Computed values

According to r2SCAN, Hf2Zr3Cu3 [Immm] has a V/N of 18.6 Å³ per atom.
According to AM05, In3As2Sb [P-3m1] (uniaxial ε_[0001] = +2.4%, ε⊥ = 0) has a density of states within about 0.2 eV of the Fermi energy of 0.488 states/eV per atom.
According to r2SCAN with HSE06 band edges, the CaSi2/AlGaN2(000-1) interface (remark: this method failed its lab check) has a Schottky barrier to the conduction band of 1.92 eV and a Schottky barrier to the valence band of 2.26 eV.
At the r2SCAN+rVV10 with HSE06 band edges level, Na(111) on Cu2O(111) (remark: this method failed a lab check: a barrier's change between two metals on one substrate) shows a Schottky barrier to the conduction band of 0.420 eV and a Schottky barrier to the valence band of 1.53 eV.
At the r2SCAN level, TiFe3Ni12 [P4/mmm] shows a site-resolved magnetic moment (Ti) of -0.12 Bohr magnetons.
At the HSEsol level, a neutral Al-on-Ga antisite (next to 1 As and 3 P) in Ga3Al4P6As [R3m] (42-atom cell) shows a theoretical maximum bandgap in the neighbourhood of the Fermi energy of 1.731 eV and a theoretical HOMO-LUMO energy gap ΔEHL of 1.731 eV.
At the DD-RSH-CAM level, the point defect Li_Hf in o-hafnium oxide [Pca21] (remark: further charges may be stable) shows a transition level (3−/−) above Ev of 2.43 eV and a transition level (3−/−) below Ec of 4.75 eV.
According to MACE-MPA-0 (machine-learned potential), Hf2VPt [P4/mmm] has a formation energy of -0.53 eV atom⁻¹.
At the r2SCAN+rVV10 level, BaCdSbH [P4/nmm] shows a conduction-band effective mass of 0.19 m_e.
According to r2SCAN+rVV10, TaTe4I [P-1] has a bulk modulus K of 21 GPa.
At the r2SCAN+rVV10 with HSE06 band edges level, cubic TaN(100) on CuAlTe2(001) (remark: this method failed a lab check: a barrier's change between two metals on one substrate) shows a Schottky barrier to the conduction band of 1.67 eV and a Schottky barrier to the valence band of 0.44 eV.
At the LDA level, Ga2B2AsBi3 [C2] shows a theoretical electronic band gap of 0.00 eV.
According to r2SCAN, GdMo2Al4 [I4/mmm] (remark: metallic, and in good metals electrons carry most of the heat) has a bulk-to-shear modulus ratio of 1.53, a longitudinal wave velocity of 6.43 km/s, a transverse elastic wave velocity vt of 3.80 km/s, a mean sound velocity vm of 4.21 km/s, a ΘD of 484 K and a glass limit of κ_lat of 1.2 W/m-K.
At the r2SCAN+rVV10 level, Sn3F8 [P21/c] shows a theoretical min. direct gap (incl. SOC) of 3.90 eV.
At the r2SCAN level, Ba2AgAu6Si [R-3m] shows a dip position in the reflection spectrum of 560 nm and a R at the reflectance dip of 48 %.
According to r2SCAN, Ca2PdPt3Ga4 [P-4m2] (remark: metallic, and in good metals electrons carry most of the heat) has a bulk-to-shear modulus ratio of 5.12, a longitudinal wave velocity of 3.81 km/s, a transverse elastic wave velocity vt of 1.50 km/s, a mean sound velocity vm of 1.70 km/s, a ΘD of 191 K and a glass limit of κ_lat of 0.54 W/m-K.